DFT results

RaMn₃O₆ [Cmcm]
functional: DFT (r2SCAN)
cell volume (Z = 4): 569.2 Å³

Cd₃BeS₄ [Pmn2₁]
functional: DFT (r2SCAN)
conventional cell volume (Z = 2): 352.8 Å³
volume per atom: 22.05 Å³

MgZr2O5 [Cmcm]
functional: rigid-ion Morse (force field)
unit cell volume (Z = 4): 442.0 Å³

CdZnS₂ [F4̄3m]
functional: DFT (r2SCAN)
volume of the conventional unit cell: 1435 Å³
number of formula units Z: 16
volume per atom: 22.41 Å³

Cs₂HgO₂ [I4/mmm]
functional: DFT-PBE
unit cell volume (Z = 2): 300.4 Å³
volume per atom: 30.04 Å³

Co₂Ni₄B [P4/nbm]
functional: DFT (r2SCAN)
unit cell volume (70 atoms): 686.7 Å³

SrNiC [P4₂/mmc]
functional: DFT (r2SCAN)
unit cell volume: 107.0 Å³
number of atoms in the cell: 6
volume per atom: 17.83 Å³

BaPb₂MnCl₈ [P2/m]
functional: r²SCAN+U+rVV10
unit cell volume: 359.8 Å³
number of formula units Z: 1
volume per atom: 29.98 Å³

NaPuO₂ [C2/c]
functional: r²SCAN+U
volume of the unit cell: 482.6 Å³
number of atoms in the cell: 32

Gd₂Pd [Pnma]
functional: DFT (r2SCAN)
unit cell volume (12 atoms): 313.0 Å³
volume per atom: 26.08 Å³

Mg₇S₅SeTe [R3m]
functional: DFT (r2SCAN)
unit-cell volume (hexagonal axes): 801.5 Å³
number of atoms in the cell: 42

RbKH₂I₄ [I222]
functional: DFT-PBEsol
unit cell volume (16 atoms): 562.8 Å³